Simulation summary

formula	space group	system	method	result
Sc₈Al₂Sn	C2/m	-	r2SCAN	mean Sc Bader volume 16.4 Å³; mean Al Bader volume 33.6 Å³; mean Sn Bader volume 40.8 Å³
Ge3Te2Se	P3m1	at 300 K	r²SCAN+rVV10	single-grain lattice thermal conductivity κ_l (a axis, 100 nm grain) 2.1 W/(m·K); b-axis lattice thermal conductivity of a single 100 nm grain 2.1 W/(m·K); lattice contribution to the thermal conductivity along c within one grain of size 100 nm 1.0 W/(m·K)
VFe4Zn	F-43m	-	r2SCAN	V/N 12.7 Å3/atom
ordered AlAs₀.₁₂₅Sb₀.₈₇₅	P3m1	Sb-site P (P(Sb)) (site 2 of 7), sublattice concentration 1/21	r²SCAN+D3(BJ)	substitutional energy -0.72 eV